Computed values

According to HSEsol, monoclinic CaI₄Ra (space group P2/c) has a net magnetic moment μ of 0.00 μ_B/atom.
At the r2SCAN meta-GGA level, LaAu2Al2 (space group I4/mmm) shows a net magnetic moment μ of 0.00 μ_B/atom.